{"compound": "orthorhombic bismuth triselenide", "method": "r2SCAN+D3", "cell volume (20 atoms) [Å³]": 568.8}
{"compound": "C2H6Zn", "space_group": "P21/c, No. 14", "method": "r2SCAN+D3(BJ)", "remark": "doubtful: two programs disagree under rVV10", "cell volume (18 atoms) [Å³]": 166.8, "volume per atom [Å³]": 9.264}
{"compound": "Fe3Ir2PdNi6", "space_group": "Pmm2, No. 25", "method": "MACE-MPA-0 (machine-learned potential)", "cell volume (Z = 1) [Å³]": 147.3}
{"compound": "1T-palladium diselenide", "method": "r2SCAN+D3(BJ)", "cell volume [Å³]": 59.20, "number of atoms in the cell": 3}
{"compound": "IrCu3", "space_group": "Pmm2, No. 25", "method": "DFT (PBEsol)", "cell volume [Å³]": 48.82, "number of atoms in the cell": 4}
{"compound": "W3MoO8", "space_group": "Pmm2", "method": "PET-OMAD-S+D3(BJ) (machine-learned potential)", "cell volume [Å³]": 136.2, "number of formula units Z": 1}
{"compound": "Sr2LaRuO6", "space_group": "P-1, No. 2", "method": "WC", "cell volume (10 atoms) [Å³]": 145.4}
{"compound": "Fe9PtPdNi", "space_group": "Amm2, No. 38", "method": "DFT (PBEsol)", "cell volume [Å³]": 286.2, "number of formula units Z": 2}
{"compound": "AlB2-type MnB2", "space_group": "P6/mmm", "method": "CHGNet 0.3.0 (machine-learned potential)", "remark": "not the ground state", "cell volume [Å³]": 22.54, "number of atoms in the cell": 3, "volume per atom [Å³]": 7.513}
{"compound": "GaAl5N3As3", "space_group": "P3m1, No. 156", "method": "DFT (PBEsol)", "cell volume [Å³]": 190.5, "number of atoms in the cell": 12}
{"compound": "Pa2HfSnN4", "space_group": "P4/mmm, No. 123", "method": "r2SCAN meta-GGA", "cell volume [Å³]": 138.4, "number of formula units Z": 1, "volume per atom [Å³]": 17.30}
{"compound": "TiNbGe2Si2", "space_group": "C2, No. 5", "method": "r2SCAN meta-GGA", "cell volume (12 atoms) [Å³]": 181.5}
{"compound": "Mg4P6As12S", "space_group": "I-43m, No. 217", "method": "DFT-LDA", "cell volume (Z = 2) [Å³]": 1157, "volume per atom [Å³]": 25.15}
{"compound": "Ru2Sb", "space_group": "Fm-3m", "method": "r2SCAN+rVV10", "cell volume (12 atoms) [Å³]": 217.6, "volume per atom [Å³]": 18.13}
{"compound": "MgCdSeTe", "space_group": "Cc, No. 9", "method": "r2SCAN meta-GGA", "cell volume [Å³]": 493.0, "number of formula units Z": 4}
{"compound": "SiTiN2", "space_group": "R-3m, No. 166", "method": "DFT (PBEsol)", "cell volume (hexagonal axes) [Å³]": 101.3, "number of formula units Z": 3, "volume per atom [Å³]": 8.444}